orthorhombic CSeTiV (Pnma)
functional: PBE
total spin moment: 0.00 μB per formula unit

rhombohedral Hf8La5Lu3O28 (R3m)
functional: r²SCANh
magnetic moment: 0.00 μB per formula unit

tetragonal CuKPS4 (I-4)
functional: mBEEF
remark: another spin order may be lower
magnetic moment per formula unit: 1.00 μB

NiMn2N3 (Immm)
functional: r²SCAN
total spin moment: 0.00 μB/formula unit

tetragonal Ag4Al3Te16TlZn8 (P-4m2)
functional: HSEsol
net magnetisation per formula unit: 0.00 μB

BaSrFe2O6 (P4/mmm)
functional: r²SCAN+U
total spin moment per formula unit: 8.0 μB

monoclinic AgAu3InPd5 (C2/m)
functional: r²SCAN
total magnetic moment per formula unit: 0.00 μB

trigonal Hf2MgN3 (P-3m1)
functional: r²SCAN
net magnetic moment: 0.00 μB/formula unit

Li6PCl3 (C2/m)
functional: r²SCAN
total spin moment: 0.00 μB/formula unit

monoclinic Cl6CrCsPu (C2)
functional: r²SCAN+U
magnetic moment per formula unit: 0.00 μB

monoclinic OSe2Ti2 (P21/m)
functional: r²SCAN+rVV10
magnetic moment per formula unit: 0.00 μB

BaCo2(AsO4)2 (R-3)
functional: r²SCAN+U
net magnetisation: 6.00 μB per formula unit

B20 cobalt monosilicide
functional: HSE06
net magnetic moment: 1.0 μB/formula unit

cubic Co3NbS4 (P-43m)
functional: SCAN
remark: not the ground state
total magnetic moment: 6.0 μB/formula unit

tetragonal CuFeOTe (P4/nmm)
functional: PBE
remark: another spin order may be lower
net magnetic moment: 3.58 μB per formula unit

cubic Cu4Fe3O12 (Im-3)
functional: r²SCAN+U
net moment: 0.00 μB/formula unit

CuPt-ordered Ga2AsP (R3m)
functional: optB86b-vdW
magnetic moment: 0.00 μB/formula unit

tetragonal Nb9Sc (P4/m)
functional: r²SCAN
net magnetic moment: 0.00 μB/formula unit

Fe3MnPt3Ni5 (Pmmm)
functional: PBEsol
remark: another spin order may be lower
total magnetic moment: 16.67 μB per formula unit

HfFeNi4 (R3m)
functional: HSE06
remark: another spin order may be lower
total spin moment: 5.23 μB per formula unit

tetragonal Al2IrOsZn (I4mm)
functional: r²SCAN
magnetic moment: 0.00 μB per formula unit

cubic HfIr2Lu (Fm-3m)
functional: PBEsol
net magnetic moment: 0.00 μB/formula unit

CaCdP8 (P1)
functional: r²SCAN
total spin moment: 0.00 μB/formula unit

KIn2NpI6 (R3)
functional: r²SCAN+U
net magnetisation per formula unit: 4.0 μB

BiCuCl2F2 (C2/c)
functional: r²SCAN
magnetic moment: 0.00 μB/formula unit

monoclinic GeO4Sn (P21/c)
functional: r²SCAN+rVV10
total magnetic moment per formula unit: 0.00 μB

monoclinic In2Sc3Te6 (C2/m)
functional: r²SCAN+rVV10
net moment per formula unit: 0.00 μB

tetragonal cerium fluorosulfide (CeSF) (P4/nmm)
functional: HSE06
magnetic moment: 1.00 μB per formula unit

Cu16Zn7NiSn8Se24S8 (P1)
functional: r²SCAN
total magnetic moment: 0.00 μB per formula unit

CsLuCdTe3 (Cmcm)
functional: r²SCAN+rVV10
net magnetisation per formula unit: 0.00 μB

triclinic O21TaTcW5 (P1)
functional: r²SCAN
total spin moment: 0.00 μB/formula unit

Na8SiO6 (P63cm)
functional: r²SCAN
net magnetisation per formula unit: 0.00 μB